DFT results

LuRuGe in Pnma; DFT-r2SCAN; cell volume: 213.6 Å³; number of formula units Z: 4
Co2Ni2Ru3 in Cm; SevenNet-0 (machine-learned potential); volume of the unit cell: 170.7 Å³; number of formula units Z: 2
Pb2MnMoO6 in I4/m; PET-OMat-S (machine-learned potential) (remark: doubtful: it relaxed to a cell whose proportions differ from the given one's by over 8%); cell volume (20 atoms): 270.1 Å³; volume per atom: 13.50 Å³
SrCr₂O₄ in Pnma; DFT-HSE06; unit cell volume: 304.1 Å³; number of formula units Z: 4
Ta₃AlC in Pm-3m; optB88-vdW; volume of the conventional unit cell (Z = 1): 78.67 Å³
Hg₂Mg₃Te₅ in R3m; WC; unit cell volume (hexagonal axes, 30 atoms): 1029 Å³
MgGeP₂ in R-3m; DFT-r2SCAN; unit cell volume (hexagonal axes, 12 atoms): 212.1 Å³
SiGe in C2/c; PET-OMat-S (machine-learned potential); volume of the conventional unit cell: 351.0 Å³; number of formula units Z: 8; volume per atom: 21.94 Å³
Sc₆Ir₃RuTl₂ in I4mm; PET-OMat-S (machine-learned potential); unit-cell volume: 458.7 Å³; number of formula units Z: 2
Ca₂MgSbBi in Cmc2₁; DFT-PBEsol; cell volume: 588.1 Å³; number of atoms in the cell: 20
ilmenite-type ZnSiO₃ in R-3; vdW-DF2; unit-cell volume (hexagonal axes): 295.1 Å³; number of atoms in the cell: 30; volume per atom: 9.836 Å³
PdIn3Zn4 in P4/mmm; DFT (LDA); unit cell volume: 140.7 Å³; number of formula units Z: 1
RhSeI in P2₁/m; r²SCAN+D3(BJ); volume of the unit cell: 153.5 Å³; number of atoms in the cell: 6
SiGe₃S₈ in C2; DFT-PBE; volume of the conventional unit cell: 592.7 Å³; number of formula units Z: 2
Ga₂AlB₂P₅ in R3m; r²SCAN+rVV10+SOC; cell volume (hexagonal axes): 500.6 Å³; number of formula units Z: 3; volume per atom: 16.69 Å³
Ba2CaF6 in Immm; DFT-r2SCAN; cell volume (Z = 2): 315.8 Å³
RbCsCaH4 in I4mm; rev-vdW-DF2; unit-cell volume: 306.4 Å³; number of formula units Z: 2
Heusler Ni₂HfAl; optB88-vdW; conventional cell volume (16 atoms): 224.5 Å³
GaTaN₂O in C2/m; DFT-PBEsol; conventional cell volume (Z = 4): 239.8 Å³
orthorhombic Lu₂Mo₃O₁₂; DFT-r2SCAN; cell volume (68 atoms): 1356 Å³; volume per atom: 19.94 Å³
SnGe₂Te₃ in P3m1; rVV10; volume of the unit cell: 186.1 Å³; number of atoms in the cell: 6
VCu₃ in P6₃/mmc; OFR2 (remark: not the ground state); cell volume (Z = 2): 96.96 Å³
Mg₃BeP₂N₆ in P1; DFT-r2SCAN; cell volume V (12 atoms): 119.8 Å³
Ba₂MnTaO₆ in P4/mmm; DFT-PBE; unit cell volume: 137.1 Å³; number of formula units Z: 1; volume per atom: 13.71 Å³
Y₂MgRh in P4/mmm; DFT-r2SCAN; volume of the conventional unit cell: 96.12 Å³; number of formula units Z: 1
SnMoTe₄ in P2/m; r²SCAN+rVV10; volume of the conventional unit cell: 174.1 Å³; number of atoms in the cell: 6
V2Mo2O11 in C2/m; r²SCAN+rVV10; conventional cell volume (30 atoms): 396.6 Å³
Ag₃Pb₃AuSb in Pmm2; PET-OMAD-S (machine-learned potential); conventional cell volume: 186.5 Å³; number of formula units Z: 1
Au6InSn in P-6m2; MACE-MPA-0 (machine-learned potential); unit-cell volume: 155.3 Å³; number of formula units Z: 1
NaLi5Sn2 in R-3m; DFT-r2SCAN; volume of the unit cell (hexagonal axes): 458.4 Å³; number of formula units Z: 3; volume per atom: 19.10 Å³
CdZn₄S₅ in P3m1; r²SCAN+rVV10; unit cell volume: 408.2 Å³; number of atoms in the cell: 20
La₂Ni in Pnma; DFT-r2SCAN; unit cell volume: 323.3 Å³; number of atoms in the cell: 12